## CaAu4ZnIn2 in R-3m, No. 166
r2SCAN results
5d-projected electron count per Au site in the occupied bands: 9.7
occupied Au 5d band center relative to the Fermi level: -4.82 eV
3d-projected electron count per Zn site in the occupied bands: 10
occupied Zn 3d band center relative to the Fermi level: -7.82 eV
5s-projected electron count per In site in the occupied bands: 1.5
occupied In 5s band center relative to the Fermi level: -5.75 eV